First-principles data

formula; theory; remark; result
F-43m CdS(110) on Fm-3m Xe(110); r²SCAN+rVV10; -; "work of separation 0.23 J/m²; shortest distance across 3.46 Å; interface dipole 0.53 eV"
ZrN(100) on CaO2(001), fit 2; r²SCAN+rVV10; this method failed a lab check: work of separation; work of separation 4.63 J/m²
Fm-3m BaF2(111) on R-3m KPrO2(0001); r²SCAN+rVV10; -; "work of separation 0.176 J/m²; shortest distance across 2.80 Å; interface dipole 0.452 eV"
Pnma BaSi2O5(100) on P63/mmc LiO(10-10); r²SCAN+rVV10; -; "work of separation 0.691 J/m²; shortest distance across 2.04 Å; interface dipole 0.221 eV"
La2Hf2O7(110) on Rh2O3(010); r²SCAN+rVV10; -; "work of separation 1.40 J/m²; shortest distance across 2.00 Å; interface dipole -0.87 eV"
GaAs(111)B on SrZn2P2(0001); r²SCAN+rVV10; -; "work of separation 1.11 J/m²; shortest distance across 2.23 Å; interface dipole -0.241 eV"
monoclinic Al2O3(100) on TiO2(100) [P4_2/mnm]; r²SCAN+rVV10; -; "work of separation 0.812 J/m²; shortest distance across 1.85 Å; interface dipole -0.527 eV"
AlInP2(100) [zincblende (110)] on CuInSe2(110); r²SCAN+rVV10; -; "work of separation 1.61 J/m²; shortest distance across 2.24 Å; interface dipole 0.07 eV"
PbS(110) on Mg3Sb2(10-11); r²SCAN+rVV10; -; "work of separation 0.65 J/m²; shortest distance across 2.44 Å"
CuPd(110) coating on MoO2(100); r²SCAN+rVV10; -; "work of separation 1.67 J/m²; work of adhesion (at most twice the metal's surface energy) 1.67 J/m²; contact angle 98 degrees; spacing 1.85 Å"
Ag2SO4(001) on LaOBr(001); r²SCAN+rVV10; -; "work of separation 0.44 J/m²; shortest distance across 2.65 Å; interface dipole 0.23 eV"
Pt(100) on PdSb2(100); r²SCAN+rVV10; -; "work of separation 3.04 J/m²; shortest distance across 2.56 Å; contact potential 1.11 eV"
Co(0001) coating on HfC(001); r²SCAN+rVV10; -; "work of separation 3.00 J/m²; work of adhesion (at most twice the metal's surface energy) 3.00 J/m²; contact angle 80 degrees; spacing 1.86 Å"
PtS(110) on ZnFe2O4(111); r²SCAN+rVV10; -; "work of separation 1.23 J/m²; shortest distance across 2.06 Å; interface dipole 0.33 eV"
V2B3(010) on Ni(111); r²SCAN+rVV10; -; "work of separation 4.81 J/m²; shortest distance across 2.32 Å; contact potential -0.725 eV"
P63mc GaN(11-20) on R-3m Ba3V2O8(0001); r²SCAN+rVV10; -; "work of separation 0.674 J/m²; shortest distance across 2.00 Å; interface dipole 3.30 eV"
PbS(100) on Ba2ZrO4(001); r²SCAN+rVV10; -; "work of separation 0.942 J/m²; shortest distance across 2.70 Å; interface dipole 2.23 eV"
SiGe(110) on ThS2(100); r²SCAN+rVV10; -; "work of separation 1.02 J/m²; shortest distance across 2.12 Å"
La2Zr2O7(110) on HfPdSn(110); r²SCAN+rVV10; -; "work of separation 1.22 J/m²; shortest distance across 1.95 Å; interface dipole -1.59 eV"
ErSb(100) on YPtSb(100); r²SCAN+rVV10; this method failed a lab check: work of separation; work of separation 1.41 J/m²
P-3m1 SrMg2As2(0001) on Pmn21 Cu2CdGeS4(010); r²SCAN+rVV10; -; "work of separation 0.662 J/m²; shortest distance across 2.33 Å; interface dipole -0.705 eV"
GeSb2Te4(0001) on AlSb(111)B; r²SCAN+rVV10; -; "work of separation 0.464 J/m²; shortest distance across 2.68 Å; interface dipole -0.293 eV"
Ga(010) coating on TaSi2(11−21); r²SCAN+rVV10; -; "work of separation 2.17 J/m²; work of adhesion (at most twice the metal's surface energy) 2.17 J/m²; spacing 1.86 Å"
ZnSnF6(01-12) on ZnAs(001); r²SCAN+rVV10; -; "work of separation 0.47 J/m²; shortest distance across 2.12 Å; interface dipole 1.30 eV"